First-principles data

Task: estimate the r²SCAN result for ScMgPtGa (space group F-43m).
Answer: imaginary part of the interband dielectric function at 0.5 eV 43, imaginary part of the interband dielectric function at 0.75 eV 63, imaginary part of the interband dielectric function at 1 eV 38, imaginary part of the interband dielectric function at 1.25 eV 16, imaginary part of the interband dielectric function at 1.5 eV 9.5 and imaginary part of the interband dielectric function at 2 eV 8.0

Q: What does r²SCAN give for Na2ZnSi (space group Cmcm)?
A: The imaginary part of the interband dielectric function at 3 eV is 16 and the imaginary part of the interband dielectric function at 5 eV is 4.8.

Task: estimate the r²SCAN result for BiPtS (space group P213).
Answer: imaginary part of the interband dielectric function at 0.5 eV 70, imaginary part of the interband dielectric function at 0.75 eV 32, imaginary part of the interband dielectric function at 1 eV 13, imaginary part of the interband dielectric function at 1.25 eV 15, imaginary part of the interband dielectric function at 1.5 eV 20 and imaginary part of the interband dielectric function at 2 eV 18

Q: What does r²SCAN give for TiNbMo2 (space group Fm-3m)?
A: The imaginary part of the interband dielectric function at 0.5 eV is 79, the imaginary part of the interband dielectric function at 0.75 eV is 53, the imaginary part of the interband dielectric function at 1 eV is 30, the imaginary part of the interband dielectric function at 1.25 eV is 27, the imaginary part of the interband dielectric function at 1.5 eV is 18 and the imaginary part of the interband dielectric function at 2 eV is 19.

Task: estimate the r²SCAN result for CaMg2Rh2 (space group P4/mbm).
Answer: imaginary part of the interband dielectric function at 3 eV 10 and imaginary part of the interband dielectric function at 5 eV 5.8

Task: estimate the r²SCAN result for CuS (space group F-43m).
Answer: imaginary part of the interband dielectric function at 3 eV 2.4 and imaginary part of the interband dielectric function at 5 eV 1.1

Task: estimate the r²SCAN result for Zr2MnRu (space group Fm-3m).
Answer: imaginary part of the interband dielectric function at 3 eV 15 and imaginary part of the interband dielectric function at 5 eV 13

Q: What does r²SCAN give for Ca4Au3As (space group I4/mmm)?
A: The imaginary part of the interband dielectric function at 3 eV is 5.5 and the imaginary part of the interband dielectric function at 5 eV is 5.4.

Task: estimate the r²SCAN result for YZr2As3 (space group Immm).
Answer: imaginary part of the interband dielectric function at 3 eV 13 and imaginary part of the interband dielectric function at 5 eV 9.8

Q: What does r²SCAN give for NiZnGa (space group Amm2)?
A: The imaginary part of the interband dielectric function at 0.5 eV is 32, the imaginary part of the interband dielectric function at 0.75 eV is 15, the imaginary part of the interband dielectric function at 1 eV is 15, the imaginary part of the interband dielectric function at 1.25 eV is 16, the imaginary part of the interband dielectric function at 1.5 eV is 12 and the imaginary part of the interband dielectric function at 2 eV is 8.1.

Q: What does r²SCAN give for ScAgZn4 (space group P6/mmm)?
A: The imaginary part of the interband dielectric function at 0.5 eV is 80, the imaginary part of the interband dielectric function at 0.75 eV is 79, the imaginary part of the interband dielectric function at 1 eV is 45, the imaginary part of the interband dielectric function at 1.25 eV is 30, the imaginary part of the interband dielectric function at 1.5 eV is 17 and the imaginary part of the interband dielectric function at 2 eV is 13.

Q: What does r²SCAN give for SrRuRhAs2 (space group I-4m2)?
A: The imaginary part of the interband dielectric function at 0.5 eV is 18, the imaginary part of the interband dielectric function at 0.75 eV is 9.6, the imaginary part of the interband dielectric function at 1 eV is 17, the imaginary part of the interband dielectric function at 1.25 eV is 16, the imaginary part of the interband dielectric function at 1.5 eV is 16 and the imaginary part of the interband dielectric function at 2 eV is 16.

Task: estimate the r2SCAN+rVV10 result for ScGeTe3 (space group P21/m).
Answer: imaginary part of the interband dielectric function at 3 eV 11 and imaginary part of the interband dielectric function at 5 eV 10

Task: estimate the r²SCAN result for Y6Ru2Cu (space group Immm).
Answer: imaginary part of the interband dielectric function at 0.5 eV 71, imaginary part of the interband dielectric function at 0.75 eV 46, imaginary part of the interband dielectric function at 1 eV 36, imaginary part of the interband dielectric function at 1.25 eV 33, imaginary part of the interband dielectric function at 1.5 eV 25 and imaginary part of the interband dielectric function at 2 eV 21

Task: estimate the r²SCAN result for Sc3GeN (space group Cmcm).
Answer: imaginary part of the interband dielectric function at 0.5 eV 18, imaginary part of the interband dielectric function at 0.75 eV 17, imaginary part of the interband dielectric function at 1 eV 14, imaginary part of the interband dielectric function at 1.25 eV 11, imaginary part of the interband dielectric function at 1.5 eV 9.7 and imaginary part of the interband dielectric function at 2 eV 13

Q: What does r2SCAN+rVV10 give for AuSb2 (space group Pnnm)?
A: The imaginary part of the interband dielectric function at 0.5 eV is 26, the imaginary part of the interband dielectric function at 0.75 eV is 23, the imaginary part of the interband dielectric function at 1 eV is 31, the imaginary part of the interband dielectric function at 1.25 eV is 30, the imaginary part of the interband dielectric function at 1.5 eV is 35 and the imaginary part of the interband dielectric function at 2 eV is 33.

Q: What does r2SCAN+rVV10 give for La3P2Te (space group Immm)?
A: The imaginary part of the interband dielectric function at 3 eV is 7.2 and the imaginary part of the interband dielectric function at 5 eV is 8.1.

Task: estimate the r²SCAN result for NbV (space group Pm-3m).
Answer: imaginary part of the interband dielectric function at 3 eV 21 and imaginary part of the interband dielectric function at 5 eV 15

Q: What does r²SCAN give for BaNi2Ge2 (space group I4/mmm)?
A: The imaginary part of the interband dielectric function at 0.5 eV is 13, the imaginary part of the interband dielectric function at 0.75 eV is 16, the imaginary part of the interband dielectric function at 1 eV is 18, the imaginary part of the interband dielectric function at 1.25 eV is 26, the imaginary part of the interband dielectric function at 1.5 eV is 21 and the imaginary part of the interband dielectric function at 2 eV is 8.3.

Q: What does r²SCAN give for Pd2AuGa2 (space group P4/mbm)?
A: The imaginary part of the interband dielectric function at 0.5 eV is 33, the imaginary part of the interband dielectric function at 0.75 eV is 26, the imaginary part of the interband dielectric function at 1 eV is 26, the imaginary part of the interband dielectric function at 1.25 eV is 27, the imaginary part of the interband dielectric function at 1.5 eV is 14 and the imaginary part of the interband dielectric function at 2 eV is 17.

Q: What does r²SCAN give for TaAlGe (space group Fdd2)?
A: The imaginary part of the interband dielectric function at 0.5 eV is 18, the imaginary part of the interband dielectric function at 0.75 eV is 16, the imaginary part of the interband dielectric function at 1 eV is 17, the imaginary part of the interband dielectric function at 1.25 eV is 15, the imaginary part of the interband dielectric function at 1.5 eV is 17 and the imaginary part of the interband dielectric function at 2 eV is 22.

Q: What does r²SCAN give for YPt3Zn2 (space group P63/mmc)?
A: The imaginary part of the interband dielectric function at 3 eV is 11 and the imaginary part of the interband dielectric function at 5 eV is 8.2.

Task: estimate the r²SCAN result for MgPdGa5 (space group P4/mmm).
Answer: imaginary part of the interband dielectric function at 3 eV 12 and imaginary part of the interband dielectric function at 5 eV 5.2

Task: estimate the r²SCAN result for Y6CSe2S3 (space group C2/m).
Answer: imaginary part of the interband dielectric function at 0.5 eV 59, imaginary part of the interband dielectric function at 0.75 eV 25, imaginary part of the interband dielectric function at 1 eV 18, imaginary part of the interband dielectric function at 1.25 eV 15, imaginary part of the interband dielectric function at 1.5 eV 6.8 and imaginary part of the interband dielectric function at 2 eV 3.1

Task: estimate the r²SCAN result for Pd3TlH (space group Pm-3m).
Answer: imaginary part of the interband dielectric function at 3 eV 11 and imaginary part of the interband dielectric function at 5 eV 5.6

Q: What does r²SCAN give for Dy2InGe2 (space group P4/mbm)?
A: The imaginary part of the interband dielectric function at 3 eV is 20 and the imaginary part of the interband dielectric function at 5 eV is 8.0.

Q: What does r²SCAN give for SrIn2Sn (space group P21/m)?
A: The imaginary part of the interband dielectric function at 3 eV is 16 and the imaginary part of the interband dielectric function at 5 eV is 4.2.

Task: estimate the r²SCAN result for Ca2Pd3Ag (space group P63/mmc).
Answer: imaginary part of the interband dielectric function at 3 eV 10 and imaginary part of the interband dielectric function at 5 eV 4.2

Task: estimate the r²SCAN result for LaCuGa11 (space group C2/m).
Answer: imaginary part of the interband dielectric function at 0.5 eV 183, imaginary part of the interband dielectric function at 0.75 eV 136, imaginary part of the interband dielectric function at 1 eV 103, imaginary part of the interband dielectric function at 1.25 eV 74, imaginary part of the interband dielectric function at 1.5 eV 57 and imaginary part of the interband dielectric function at 2 eV 32

Task: estimate the r²SCAN result for Ca2Ni2Sn (space group Immm).
Answer: imaginary part of the interband dielectric function at 0.5 eV 38, imaginary part of the interband dielectric function at 0.75 eV 32, imaginary part of the interband dielectric function at 1 eV 30, imaginary part of the interband dielectric function at 1.25 eV 20, imaginary part of the interband dielectric function at 1.5 eV 17 and imaginary part of the interband dielectric function at 2 eV 12

Q: What does r²SCAN give for Ca2Cu2Ga (space group C2/c)?
A: The imaginary part of the interband dielectric function at 3 eV is 4.8 and the imaginary part of the interband dielectric function at 5 eV is 5.3.

Q: What does r2SCAN+rVV10 give for 4Ha-NbSe2?
A: The imaginary part of the interband dielectric function at 3 eV is 8.8 and the imaginary part of the interband dielectric function at 5 eV is 13.